First-principles data

[r²SCAN+rVV10 with HSE06 band edges] MgHgSe2 (P-4m2), Cr on Mg's site, in the growth that favours it most (remark: further charges may be stable): defect formation energy at mid-gap = 1.01 eV
[r²SCAN] Y2Ge2VN5 (P21, No. 4), spin-paired calculation: atomic volume = 14.3 Å³/atom
[r²SCAN] B-Ta2O5 (C2/c, No. 15): specific heat at constant volume at 298 K = 0.294 kJ/(kg K)
[r²SCAN+rVV10] Ca3TeSe2 (P-3m1, No. 164): vib. free energy (50 K) = 26 meV atom⁻¹, vib. free energy (100 K) = 22 meV atom⁻¹, vib. free energy (200 K) = 1 meV atom⁻¹, vib. free energy (298 K) = -31 meV atom⁻¹, vib. free energy (600 K) = -174 meV atom⁻¹, vib. free energy (1000 K) = -424 meV atom⁻¹
[r²SCAN+rVV10 with independent particles and HSE06's gap] Ba16GeO17 (P21/m, No. 11), gap: HSE06, wavelength: 589, thickness: 500: polarization anisotropy of the absorption onset = 1.55 eV, absorption coefficient at 589 nm = 2.20 per μm, maximum theoretical power conversion efficiency (PCE) of a solar absorber layer 500 nm thick = 25.3 %, IPA optical dielectric constant = 4.00
[r²SCAN+rVV10] Cs4SnO4 (P21/c, No. 14): electron effective mass = 0.39 m0
[r²SCAN+U] CoSb(PO4)2 (P-1, No. 2): ⟨V_Bader⟩(Co) = 10.8 Å3, ⟨V_Bader⟩(Sb) = 12.7 Å3, ⟨V_Bader⟩(P) = 2.8 Å3, ⟨V_Bader⟩(O) = 14.9 Å3
[r²SCAN] (22-1)-oriented Ba7YW8O32 surface (C2, No. 5): surface energy = 0.54 J m-2
[r²SCAN] K2RuONCl5 (Pnma): ΔE_hull = 0.0 meV atom⁻¹, cohesion energy = 3.56 eV atom⁻¹, mass density = 2.68 g/cm3
[r²SCAN] rock-salt YAs (Fm-3m): square root of the per-axis mean-square displacement (MSD) of Y at 298 K = 0.078 Å, square root of the per-axis mean-square displacement (MSD) of As at 298 K = 0.076 Å
[r²SCAN] Ho on Ga2AsP(110): interface energy = -2.96 J m-2
[r²SCAN] DyNiGa2 (Cmcm, No. 63): formation energy = -0.70 eV atom⁻¹
[r²SCAN with HSE06 band edges] chalcopyrite CuBSe2 (I-42d, No. 122), vacancy on the Se sublattice (V_Se), at the chemical potential limit most favorable to the defect (remark: further charges may be stable): defect formation energy at mid-gap = 1.99 eV
[r²SCAN] V2SiO5 (I41/amd), -4.5% uniaxial strain along [001], other dimensions held: maximum atom-resolved spin moment = 1.657 μB, tension-positive uniaxial stress = -12.26 GPa
[r²SCAN] BaSbO2Cl (Cmcm, No. 63), T = 300 K: median group speed of heat-carrying modes in the direction of poorest heat conduction = 1.7 km s⁻¹, κ-weighted median phonon lifetime for transport along the least conductive direction = 30 ps
[r²SCAN] a-SiO2/largely crystalline HfO2 stack with a dipole layer of 75% Dy/25% Gd oxide (remark: a learned potential made the glass): threshold voltage shift = -0.451 V, thickness increase = 2.540 Å, energy per cation relative to the crystalline oxide = -0.101 eV
[GGA-PBEsol] Y3CrC3 (Cmcm, No. 63): net magnetization = 0.00 μ_B/atom
[r²SCAN] ScAs on Si(001): interface energy = 1.32 J m-2
[r²SCAN] Rh6Ga5Sn (Cmmm): 4d-projected local density of states at the Fermi level per eV per rhodium atom = 0.38, 4s-projected local density of states at the Fermi level per eV per gallium atom = 0.067, 4p-projected local density of states at the Fermi level per eV per gallium atom = 0.14, 5s-projected local density of states at the Fermi level per eV per tin atom = 0.075, 5p-projected local density of states at the Fermi level per eV per tin atom = 0.17
[r²SCAN] Ca2MgMnSe4 (P2/m, No. 10), T = 600 K: lattice contribution to the thermal conductivity parallel to a = 1.8 W m⁻¹ K⁻¹, lattice thermal conductivity along [010] = 1.6 W m⁻¹ K⁻¹, κ_lat (c axis) = 1.7 W m⁻¹ K⁻¹
[r²SCAN+D3(BJ)] SrCaBi4O8 (Cm, No. 8): atomic volume = 17.4 Å³/atom
[r²SCAN] LaSc2Ga2 (I4/mmm, No. 139): formation energy = -0.57 eV atom⁻¹
[r²SCAN] EuAl2S4 (Cccm, No. 66), T = 600 K: phononic part of the thermal conductivity = 2.0 W m⁻¹ K⁻¹, phonon thermal conductivity of the isotopically pure crystal = 2.0 W m⁻¹ K⁻¹, lattice thermal conductivity of a polycrystal with 100 nm grains = 1.7 W m⁻¹ K⁻¹, thermal diffusivity of the lattice = 1.2 mm²/s, constant-volume heat capacity = 1.72 MJ/(m³ K), anharmonic phonon linewidth as a percentage of phonon frequency (weighted by heat capacity) = 3.6
[r²SCAN] SrNi4Ge6 (I-42m, No. 121): density of electronic states at ε_F = 0.47 per eV per atom
[r²SCAN] Ca2PtIn (P4/mmm, No. 123): mean Bader charge on calcium atoms = 1.34 e, mean Bader charge on platinum atoms = -1.69 e, mean Bader charge on indium atoms = -0.99 e
[r²SCAN] RbKCaF4 (I4mm, No. 107): atomic volume = 19.0 Å³/atom
[QSGW] Li3SiF7 (Cm): computed E_g (direct) = 14.15 eV
[r²SCAN] ZrRu6P4 (P-6m2): wavelength of the dip in R(λ) = 560 nm, R_min at the reflectivity dip = 52 %
[r²SCAN] GdFeO3-type SrRuO3, isolated Hf solute atom (remark: it replaces Ru): enthalpy of solution at saturation = 0.02 eV, misfit volume ΔV = 7.3 Å³ per solute atom
[r²SCAN+U] Sr3CuFe2O9 (P-3m1, No. 164): real part of the dielectric constant at a wavelength of 633 nm = 1.2, imaginary permittivity ε″ at 633 nm = 4.0
[GGA-PBEsol] Y3Ir7B2 (C2/m, No. 12), neutral vacancy on the Ir sublattice (V_Ir) (6-fold site), 36-atom supercell, referenced to the pure elements: formation energy E_f = 2.53 eV
[r²SCAN with HSE06 band edges] CaAl2O4 (P21/c), Li on Ca's site, site 4e at 0.47 0.24 0.15: 0–0 transition energy for electron capture starting from charge state 0 = 4.99 eV, Franck–Condon relaxation energy on electron trapping by the 0 charge state = 1.64 eV, avg. phonon energy (e⁻ capture at q = 0) = 65 meV, lower bound on the Huang–Rhys factor S for electron capture in charge state 0 = 25.2, classical CC-diagram barrier to nonradiative electron trapping by a defect of charge 0 = 1.71 eV, PL peak position for radiative electron capture by the 0 charge state = 3.35 eV